First-principles data

Calculations on FeMoVTa (No. 216) with r²SCAN + spin-orbit coupling yield a spin-only magnetisation of 0.14 T.
Calculations on CuNi3Co (No. 160) with r²SCAN + spin-orbit coupling yield a spin-only magnetisation of 0.80 T.
With r²SCAN + spin-orbit coupling, we obtain for IrCoSc (No. 74) a spin-only magnetisation of 0.45 T.
With r²SCAN + spin-orbit coupling, we obtain for Ni5Lu (No. 191) a spin-only magnetisation of 0.28 T.
Calculations on V4TiMnO12 (No. 5) with r²SCAN + spin-orbit coupling yield a spin-only magnetisation of 0.33 T.
With r²SCAN + spin-orbit coupling, we obtain for InNi14Co (No. 38) a spin-only magnetisation of 0.71 T.
With r²SCAN + spin-orbit coupling, we obtain for Ag2PdF7 (C2/c) a spin-only magnetisation of 0.08 T.
Calculations on CoMnCaP2 (No. 119) with r²SCAN + spin-orbit coupling yield a spin-only magnetisation of 0.27 T.
With r²SCAN + spin-orbit coupling, we obtain for Cr2MgSe4 (No. 227) a spin-only magnetisation of 0.45 T.
With r²SCAN + spin-orbit coupling, we obtain for NiRhPd2 (P4/mmm) a spin-only magnetisation of 0.63 T.
With r²SCAN + spin-orbit coupling, we obtain for V4OF11 (No. 1) a spin-only magnetisation of 0.41 T.
Calculations on ZrRhPt6 (P4/mmm) with r²SCAN + spin-orbit coupling yield a spin-only magnetisation of 0.18 T.
Calculations on Pd2MnIn (Fm-3m) with r²SCAN + spin-orbit coupling yield a spin-only magnetisation of 0.81 T.
With r²SCAN + spin-orbit coupling, we obtain for Ga2IrCr (No. 225) a spin-only magnetisation of 0.69 T.
With r²SCAN + spin-orbit coupling, we obtain for NbMnPt6 (P4/mmm) a spin-only magnetisation of 0.47 T.
Calculations on CrLiNa2Br6 (No. 146) with r²SCAN + spin-orbit coupling yield a spin-only magnetisation of 0.13 T.
Calculations on ZrTi4Mn5 (P4/mmm) with r²SCAN + spin-orbit coupling yield a spin-only magnetisation of 0.56 T.
Calculations on Sc4CoPt3 (I4/mmm) with r²SCAN + spin-orbit coupling yield a spin-only magnetisation of 0.11 T.
Calculations on Sn4Co4YGe2 (No. 121) with r²SCAN + spin-orbit coupling yield a spin-only magnetisation of 0.08 T.
Calculations on AlRu3Y2 (No. 166) with r²SCAN + spin-orbit coupling yield a spin-only magnetisation of 0.22 T.
Calculations on PtRhCo4 (No. 63) with r²SCAN + spin-orbit coupling yield a spin-only magnetisation of 1.47 T.
With r²SCAN + spin-orbit coupling, we obtain for Al3Ni12Si (No. 123) a spin-only magnetisation of 0.21 T.
With r²SCAN + spin-orbit coupling, we obtain for Co5Si (No. 123) a spin-only magnetisation of 1.40 T.
With r²SCAN + spin-orbit coupling, we obtain for NiRh6Ga (C2/m) a spin-only magnetisation of 0.17 T.
With r²SCAN + spin-orbit coupling, we obtain for VHgSbCl6 (No. 149) a spin-only magnetisation of 0.08 T.
With r²SCAN + spin-orbit coupling, we obtain for C14 Laves phase Fe2Ta a spin-only magnetisation of 1.24 T.
Calculations on Pd3Ni5 (No. 123) with r²SCAN + spin-orbit coupling yield a spin-only magnetisation of 0.54 T.
Calculations on FeNi12In3 (P4/mmm) with r²SCAN + spin-orbit coupling yield a spin-only magnetisation of 0.50 T.
With r²SCAN + spin-orbit coupling, we obtain for C18H14MnN8O4 (No. 2) a spin-only magnetisation of 0.11 T.
Calculations on AlFe2 (No. 141) with r²SCAN + spin-orbit coupling yield a spin-only magnetisation of 1.55 T.
Calculations on Rb2NaNiF6 (I4/mmm) with r²SCAN + spin-orbit coupling yield a spin-only magnetisation of 0.08 T.
With r²SCAN + spin-orbit coupling, we obtain for Ga2Ni9Hf (No. 123) a spin-only magnetisation of 0.14 T.